Simulation summary

At the r2SCAN meta-GGA level, the niobium gold carbide Nb2AuC (R-3m) shows a conventional cell volume (hexagonal axes, Z = 3) of 180.4 Å³ and a volume per atom of 15.03 Å³. According to HSE06 hybrid DFT, rutile RuO2 has a conventional cell volume of 61.22 Å³ and a number of formula units Z of 2. At the r2SCAN meta-GGA level, the copper iron fluoride CuFeF6 (P312) shows a conventional cell volume (Z = 1) of 88.48 Å³. According to RPBE, B2 TiNi has a conventional cell volume (2 atoms) of 28.02 Å³. At the r2SCAN meta-GGA level, the rubidium thallium telluride Rb7TlTe4 (R-3m) shows a conventional cell volume (hexagonal axes, Z = 6) of 3663 Å³. According to HSE06 hybrid DFT, sulvanite-type Cu3VSe4 has a conventional cell volume (8 atoms) of 181.8 Å³. According to WC, Zr3IrRhNiAl3 (P-6) has a conventional cell volume of 148.7 Å³ and a number of formula units Z of 1. At the r2SCAN meta-GGA level, Ca3CuO2F4 (P4/mmm) shows a conventional cell volume (Z = 1) of 126.9 Å³. According to BLYP, KAsSe2 (Cc) has a conventional cell volume (32 atoms) of 1212 Å³ and a volume per atom of 37.87 Å³. At the DFT (PBE) level, the scandium aluminum oxide ScAlO3 (C2/m) shows a conventional cell volume (20 atoms) of 213.4 Å³ and a volume per atom of 10.67 Å³. According to r2SCAN meta-GGA, HfZrSbAs (P-3m1) has a conventional cell volume of 176.2 Å³ and a number of atoms in the cell of 8. According to r2SCAN meta-GGA, Ca2PbTiSi2O10 (P-1) has a conventional cell volume (16 atoms) of 195.7 Å³.